Simulation summary

r²SCAN+U gives LaCrReO6 (P-31c) a convex hull distance ΔE_hull of 42 meV per atom, a D_calc of 6.61 g/cc and a SOC-corrected formation energy of -2.565 eV atom⁻¹.
r²SCAN gives AgMnTeO6 (P-31c) (remark: has imaginary modes) a largest imaginary phonon frequency of -82 cm-1.
r²SCAN+rVV10 gives amorphous Ge14Se47Te39 (remark: a learned potential made the glass; this method failed its lab check; its conductivities tend to be low) a 600 K thermal conductivity by the Allen-Feldman (AF) method of 0.131 W/mK.
HSE06 predicts that Pb2FeNbO6 (Fm-3m) (uniaxial strain ∥ [110]: +0.8%) (remark: not the ground state) has a total magnetic moment per atom of 0.50 μ_B/atom.
r²SCAN+U gives FeAl(BO3)2 (R-3) a F_vib(50 K) of 107 meV per atom, a F_vib(100 K) of 107 meV per atom, a F_vib(200 K) of 103 meV per atom, a F_vib(298 K) of 95 meV per atom, a F_vib(600 K) of 40 meV per atom and a F_vib(1000 K) of -83 meV per atom.
r²SCAN gives YMg2Al (P4/mmm) an ωp of 4.83 eV, an rms electron group velocity at EF of 6.41 ×10⁵ m/s, a figure of merit ρ0λ of 14.4 ×10⁻¹⁶ Ω m², a plasma frequency along the direction where it is lowest of 4.18 eV, a maximum Drude plasma frequency of 5.13 eV and a best-axis ρλ of 12.9 ×10⁻¹⁶ Ω m².
r²SCAN predicts that SrIrPdAl5 (Imm2) has a main component Vzz of the EFG tensor at Sr of 7.24 ×10²¹ V/m², a Sr-site field-gradient asymmetry parameter of 0.18, a Sr quadrupolar coupling constant CQ (absolute value) of 53.4 MHz, a highest nuclear quadrupole resonance frequency of strontium of 8.88 MHz, a main component Vzz of the EFG tensor at Pd of 1.34 ×10²¹ V/m² and a Pd-site field-gradient asymmetry parameter of 0.19.
r²SCAN+rVV10 with HSE06 band edges predicts that a GaSe (0001) [P-6m2]/tetragonal SnO2 (100) heterostructure has a VBO (GaSe − SnO2) of 3.04 eV and a CBO (GaSe − SnO2) of 1.96 eV.